Computed values

The Ca_Hf-Lu_Hf complex in baddeleyite-type HfO2 was studied in r2SCAN meta-GGA (remark: the host may rearrange around Ca_Hf–Lu_Hf(-1)), where its metastable (-/2-) thermodynamic transition level above the valence band edge equals 1.02 eV.

The Sc_Zr-Ti_Zr complex in monoclinic ZrO2 (P21/c, no. 14) was studied in PBE0 (remark: the host may rearrange around Sc_Zr–Ti_Zr(+1); the host may rearrange around Sc_Zr–Ti_Zr(+2)), where its (2+/+) thermodynamic transition level above the valence band edge equals 0.69 eV.

Within r2SCAN meta-GGA, SrAu2InGa (P4/nmm, no. 129) is found to have an electron occupation of the 5d subshell per gold atom of 9.6, a gold 5d band centre (filled states only, Fermi level at zero) of -4.93 eV, an electron occupation of the 5s subshell per indium atom of 1.5, an indium 5s band centre (filled states only, Fermi level at zero) of -5.61 eV, an electron occupation of the 5p subshell per indium atom of 2.5 and an indium 5p band centre (filled states only, Fermi level at zero) of -2.73 eV.

KZn8GaAl10S24 (P1, no. 1) was studied in r2SCAN meta-GGA, where its self-trapping energy for holes equals 1.01 eV and its self-trapped hole level depth equals 2.22 eV.